Compound & Space group & Theory & Average volume per atom [Å^3/atom] \\
\hline
Y3O & R-3c & DFT-PBEsol & 22 \\
LaMnCoP2 & I-4m2 & DFT-r2SCAN & 16 \\
TaRuRhNi & Pmmm & DFT-r2SCAN & 14 \\
Ta4N3 & I4/mmm & MS-B86bl & 12 \\
Ge9C & R3m & PET-OMAD-S (machine-learned potential) & 21 \\
BiSbTe3 & C2/m & rev-vdW-DF2 & 33 \\
LiVPO4 & Cmcm & r2SCAN+U & 10 \\
Li2PdH6 & Fm-3m & DFT (LDA) & 8 \\